Calculated properties

1. Sc4Ga2S in C2/m, No. 12: r²SCAN colour parameter L* 75, a* (CIELAB colour) -2, CIELAB b* (+ yellow, − blue) 9, chroma (C*ab) 9
2. yttrium monotelluride (YTe) in P63/mmc, No. 194: r2SCAN+rVV10 colour parameter L* 70, a* (CIELAB colour) 12, CIELAB b* (+ yellow, − blue) 36, chroma (C*ab) 38
3. ScMg4Pt15 in P4/mmm, No. 123: r²SCAN colour parameter L* 84, a* (CIELAB colour) -4, CIELAB b* (+ yellow, − blue) -2, chroma (C*ab) 5
4. MgPd4Au in Cmmm, No. 65: r²SCAN colour parameter L* 82, a* (CIELAB colour) 0.00, CIELAB b* (+ yellow, − blue) 5, chroma (C*ab) 5
5. BaSr2AsN in P4/mmm, No. 123: r2SCAN+rVV10 colour parameter L* 62, a* (CIELAB colour) 0.00, CIELAB b* (+ yellow, − blue) -1, chroma (C*ab) 1
6. Sc2Zn2In in P4/mbm, No. 127: r²SCAN colour parameter L* 78, a* (CIELAB colour) 0.00, CIELAB b* (+ yellow, − blue) 8, chroma (C*ab) 8
7. HfZrC2 in P4/mmm: r²SCAN colour parameter L* 72, a* (CIELAB colour) 1, CIELAB b* (+ yellow, − blue) 5, chroma (C*ab) 5
8. La2Ni4Al3 in Cmce, No. 64: r²SCAN colour parameter L* 79, a* (CIELAB colour) 1, CIELAB b* (+ yellow, − blue) 3, chroma (C*ab) 3
9. BaCaAg2In2 in P-3m1: r²SCAN colour parameter L* 83, a* (CIELAB colour) -5, CIELAB b* (+ yellow, − blue) 10, chroma (C*ab) 11
10. Sc2IrGe2 in C2/m, No. 12: r²SCAN colour parameter L* 75, a* (CIELAB colour) -2, CIELAB b* (+ yellow, − blue) 4, chroma (C*ab) 4
11. Fe6IrSi in P4/mmm, No. 123: r²SCAN colour parameter L* 81, a* (CIELAB colour) 1, CIELAB b* (+ yellow, − blue) 4, chroma (C*ab) 5
12. PtAu2Al6 in Immm, No. 71: r²SCAN colour parameter L* 89, a* (CIELAB colour) -5, CIELAB b* (+ yellow, − blue) 65, chroma (C*ab) 65
13. Sr3Cu2P4 in C2/m, No. 12: r²SCAN colour parameter L* 67, a* (CIELAB colour) 1, CIELAB b* (+ yellow, − blue) -3, chroma (C*ab) 3
14. HfTiTa14 in Cmmm: r²SCAN colour parameter L* 70, a* (CIELAB colour) 16, CIELAB b* (+ yellow, − blue) 2, chroma (C*ab) 17
15. Sc3Ni2Ga9 in Immm, No. 71: r²SCAN colour parameter L* 80, a* (CIELAB colour) 0.00, CIELAB b* (+ yellow, − blue) 2, chroma (C*ab) 2
16. TaNb12Pd3 in Pmmm, No. 47: r²SCAN colour parameter L* 85, a* (CIELAB colour) 0.00, CIELAB b* (+ yellow, − blue) 2, chroma (C*ab) 2